When V4NbC4 (space group I4/m) is calculated with PBEsol, the bulk modulus is 250 GPa. When interstitial La (La_{i}) in β-La2WO6 is calculated with r2SCAN with HSE06 band edges (remark: further charges may be stable), the transition level above valence band (+3/+2) is 3.49 eV, the transition level below conduction band (+3/+2) is 1.25 eV, the transition level above valence band (+2/+1) is 3.98 eV, the transition level below conduction band (+2/+1) is 0.77 eV, the transition level above valence band (+1/0) is 4.07 eV and the transition level below conduction band (+1/0) is 0.67 eV. When RhSn2 (space group Cmce) (at 600 K) is calculated with r2SCAN, the frequency below which heat is carried (50%) is 52 cm-1 and the frequency below which heat is carried (90%) is 122 cm-1. We ran r2SCAN+U shifted to the HSE06 gap on Fr2LiCrF6 (space group P-3m1) and found that its onset of direct absorption at 1 per μm is 8.33 eV, its theoretical onset above band gap is 2.34 eV, its onset of direct absorption at 10 per μm is 8.49 eV, its direct absorption at 589 nm is 0.00 per μm and its efficiency of an ideal solar cell 0.5 μm thick by direct absorption is 0.0 %. We ran vdW-DF-cx on TiBr2 (space group P-3m1, #164) and found that its energy of formation is -1.11 eV per atom. In the lab, it shows a formation enthalpy of -407.4 kJ/mol, or -1.407 eV/atom (298 K). When Rb2NaLiS2 (space group P-4m2, #115) is calculated with PBEsol, the elastic Debye temperature is 244.3 K. When MgRh3B (space group Amm2) is calculated with HSE06 (remark: without LO-TO splitting), the top optical phonon is 632 cm⁻¹. We ran HSE06 on a tetragonal CdSnP2 (100)/tetragonal ZnSnP2 (100) heterostructure, coincidence cell 2 (remark: not checked against measurements) and found that its valence offset (film less substrate) is -0.03 eV and its conduction offset (film less substrate) is -0.55 eV. We ran r2SCAN on Ag4CuIn3 (space group P3m1, #156) and found that its volume is 19.0 Å³ per atom. When C4H10N12O2 (space group Cc, #9) is calculated with r2SCAN+rVV10, the mean Bader charge (C) is 1.16 e, the mean Bader charge (H) is 0.47 e, the mean Bader charge (O) is -0.51 e and the mean Bader charge (N) is -0.69 e. When La3Zn3Ga2 (space group Cmcm, #63) is calculated with r2SCAN, the energy of formation is -0.53 eV per atom. We ran r2SCAN on SrPdAu4In (space group I-4m2, #119) and found that its interband ε2 (0.5 eV) is 21, its interband ε2 (0.75 eV) is 33, its interband ε2 (1 eV) is 43, its interband ε2 (1.25 eV) is 44, its interband ε2 (1.5 eV) is 36 and its interband ε2 (2 eV) is 16.